Simulation summary

PuGa2(10-10) surface (P6/mmm, hexagonal), Ga-terminated, with Pu beneath by r2SCAN meta-GGA → surface energy 1.3 J/m2
C4H8AgN3S (P2_1/m, monoclinic) by r²SCAN+rVV10 shifted to the HSE06 gap → onset of direct absorption at 1 per μm 4.77 eV, calculated onset above band gap 0.04 eV, onset of direct absorption at 10 per μm 4.81 eV, direct absorption at 589 nm 0.00 per μm, efficiency of an ideal solar cell 0.5 μm thick by direct absorption 0.0 %
NiCo2SiO4 (Cm, monoclinic), for T = 600 K by r²SCAN+U → lattice thermal conductivity (a) 3.1 W/(m K), lattice thermal conductivity (b) 4.8 W/(m K), lattice thermal conductivity (c) 3.3 W/(m K)
Cs2PbGe (I-42d) by r2SCAN meta-GGA → lattice thermal conductivity along a at 300 K by the Boltzmann equation in r2SCAN 0.20 W/(m K), lattice thermal conductivity along b at 300 K by the Boltzmann equation in r2SCAN 0.20 W/(m K), lattice thermal conductivity along c at 300 K by the Boltzmann equation in r2SCAN 0.18 W/(m K), free path beyond which half of the heat is carried at 300 K by the Boltzmann equation in r2SCAN 13.3 nm, mean lattice thermal conductivity with one isotope of each element at 300 K by the Boltzmann equation in r2SCAN 0.19 W/(m K), share of the heat-carrying phonons' scattering that is by four-phonon collisions at 300 K by the Boltzmann equation in r2SCAN 10.0 %
L-SbOF(001) surface, Sb-terminated, with O beneath, from the bulk band edges by HSE06 hybrid DFT → surface ionization energy 5.5 eV
monoclinic Cu2SiS3, substitutional boron impurity at the silicon site (B(Si)) by a hydrogen-like model (on r²SCAN's band mass) (remark: a hydrogen-like estimate) → defect's acceptor level, above the valence-band top 0.13 eV, defect's deepest level, from the nearer band edge 0.13 eV
La2W2O9 (P-1, triclinic), native oxygen interstitial (O(i)) by HSE06 hybrid DFT → transition level above valence band (0/-2) 2.39 eV, transition level below conduction band (0/-2) 2.09 eV
C13H11Br2NO (P-1, triclinic) by HSE06 hybrid DFT → calculated band gap 2.5 eV
Nb2Ni2Pd (P4/mbm) by r2SCAN meta-GGA → states at the Fermi level per eV per atom of its element (Nb 4d) 1.35, states at the Fermi level per eV per atom of its element (Ni 3d) 0.50, states at the Fermi level per eV per atom of its element (Pd 4d) 0.59
BaThWN4 (P21/m) by r2SCAN meta-GGA → mean electron mass 1.20 m_e
C (Fd-3m), (111) surface, ending in C over C, from the bulk band edges by HSE06 hybrid DFT → surface ionization energy 7.7 eV; vs experiment: surface ionisation energy 6.25 eV (diamond, single crystal, (111) face, 2x1 reconstruction)
ordered BeTe0.6Se0.4 (I-4m2, tetragonal) by r2SCAN meta-GGA → lattice thermal conductivity along a at 300 K by the Boltzmann equation in r2SCAN 41.85 W/(m K), lattice thermal conductivity along b at 300 K by the Boltzmann equation in r2SCAN 41.85 W/(m K), lattice thermal conductivity along c at 300 K by the Boltzmann equation in r2SCAN 22.37 W/(m K), free path beyond which half of the heat is carried at 300 K by the Boltzmann equation in r2SCAN 116.9 nm, mean lattice thermal conductivity with one isotope of each element at 300 K by the Boltzmann equation in r2SCAN 48.12 W/(m K), share of the heat-carrying phonons' scattering that is by four-phonon collisions at 300 K by the Boltzmann equation in r2SCAN 6.2 %